Simulation summary

crystal & theory & remark & density [g cm⁻³] & E [GPa] & average cation CN & mean bond length [Å] & energy of formation ΔE$_{f}$ [eV per atom] \\
\hline
amorphous In-Ga-Zn-O (cation ratio In:Ga:Zn = 51:34:15) & r²SCAN+rVV10 & a learned potential made the glass & 6.250 & 110.023 & 5.081 & 2.056 & -1.827 \\